Within DFT (r2SCAN), kalsilite KAlSiO4 (P31c) is found to have an EFG V_zz (K) of -1.18 ×10²¹ V/m², an electric field gradient asymmetry η at the potassium nucleus of 0.00, a K quadrupolar coupling constant C_Q (absolute value) of 1.72 MHz, a position of the highest-frequency peak in the potassium NQR spectrum of 0.860 MHz, an EFG V_zz (Al) of 0.41 ×10²¹ V/m² and an electric field gradient asymmetry η at the aluminum nucleus of 0.00.
CaB6O4N4 (Pbcn) was studied in hybrid DFT (HSE06), where its calculated energy gap equals 6.06 eV.
monoclinic Ca3MgAg (P2_1/m) was studied in DFT (r2SCAN), where its plasma energy ħω_p equals 3.55 eV, its Fermi velocity v_F (rms) equals 4.57 ×10⁵ m/s, its product of electrical resistivity ρ and carrier mean free path λ equals 19.2 ×10⁻¹⁶ Ω m², its lowest plasma frequency ω_p equals 2.90 eV, its maximum plasma energy ħω_p equals 4.27 eV and its resistivity–mean free path product along the best axis equals 14.0 ×10⁻¹⁶ Ω m².
orthorhombic NbV6Mo (Amm2) was studied in DFT (r2SCAN), where its formation energy per atom equals -0.01 eV per atom.
Within r2SCAN+U+rVV10, tetragonal Cu3SiO4 (I-42m) is found to have a calculated smallest direct band-gap energy E_g,dir of 0.41 eV.
monoclinic Ni9Hf7Ti2 (Cm) was studied in DFT (r2SCAN), where its V/N equals 15.3 Å³/atom.
Within DFT-LDA, monoclinic Rb3GaP2O8 (C2/m) is found to have a calculated lowest direct bandgap of 4.386 eV.
Within hybrid DFT (HSE06), Cs3HI2 (P-3m1) is found to have a calculated energy gap of 4.04 eV.
P-type transport in tetragonal Hg3BeSe4 (I-42m) was studied in r2SCAN with spin–orbit coupling (remark: The undoped crystal's own electrons and holes change the coefficient by 10 μV/K or more up to 10¹⁹ per cm³ at 600 K and up to 10¹⁹ at 900 K, and the second set's often at heavier doping and lower temperature too. Those values, of which some even have their sign reversed, hang on the gap, and on giving electrons and holes the same relaxation time. r2SCAN usually makes a gap too narrow. HSE06 gives these bands a gap of 0.71 eV), where its (S²σ/τ)_max at T = 300 K equals 8.5 ×10¹⁰ W/(m K² s), its (S²σ/τ)_max at T = 600 K equals 30 ×10¹⁰ W/(m K² s) and its (S²σ/τ)_max at T = 900 K equals 52 ×10¹⁰ W/(m K² s).
YPt4Au8 (I4/mmm) was studied in DFT (r2SCAN), where its N(E_F) with SOC equals 0.40 per eV per atom.
Within DFT (r2SCAN), orthorhombic BaAu10Sb (Pmmm) is found to have a plasma energy ħω_p of 3.96 eV, a Fermi velocity v_F (rms) of 6.29 ×10⁵ m/s, a product of electrical resistivity ρ and carrier mean free path λ of 21.0 ×10⁻¹⁶ Ω m², a lowest plasma frequency ω_p of 3.55 eV, a maximum plasma energy ħω_p of 4.56 eV and a resistivity–mean free path product along the best axis of 16.1 ×10⁻¹⁶ Ω m².
Within DFT (r2SCAN), Li2HfTiPt2In2 (P-4m2) is found to have an electric field gradient asymmetry η at the titanium nucleus of 0.00, a Ti quadrupolar coupling constant C_Q (absolute value) of 2.63 MHz and a position of the highest-frequency peak in the titanium NQR spectrum of 0.565 MHz.